(0001)-oriented zinc metagermanate ilmenite surface by the study of adsorption in HSE06+D4 (starting from r²SCAN's structures) -> adsorption energy of OH by HSE06+D4 2.37 eV